DFT results

Task: estimate the r2SCAN+U result for the (111) facet of Cs<sub>2</sub>KFeF<sub>6</sub> double perovskite (terminated by half a plane of K over Cs, from the bulk band edges).
Answer: VBM depth below vacuum 5.4 eV